Calculations on In2CoNiSn2 (R3m) (under biaxial strain of +1.6% in the (11-20) plane) with r2SCAN meta-GGA yield a cell volume per atom of 19.8 Å³ per atom. Calculations on La5Ge2Sb (I4/mcm) with r2SCAN meta-GGA yield a plasma energy ħω_p of 1.57 eV, a Fermi velocity vF (rms) of 1.94 ×10⁵ m/s, a product of electrical resistivity ρ and carrier mean free path λ of 42.9 ×10⁻¹⁶ Ω m², a min. plasma freq. of 1.39 eV, a maximum plasma energy ħω_p of 1.65 eV and a resistivity × MFP along the best axis of 39.2 ×10⁻¹⁶ Ω m². With r2SCAN meta-GGA, we obtain for MnInAlS4 (I-4) (at 300 K) a phonon frequency at which cumulative κ_lat reaches 50% of the total of 37 cm-1 and a phonon frequency at which cumulative κ_lat reaches 90% of the total of 84 cm-1. With r2SCAN meta-GGA, we obtain for Sc2In2N (R-3m) an unscreened plasma frequency of 5.0 eV, a square root of the mean-square Fermi velocity of 0.57 ×10⁶ m/s, a total density of states at EF (spin up + spin down) of 0.57 per eV per atom, an electron–phonon mass-enhancement parameter λ of 0.47, a transport EPC parameter of 0.53 and a phonon energy ħω where cumulative λtr(ω) reaches λtr/2 of 12 meV.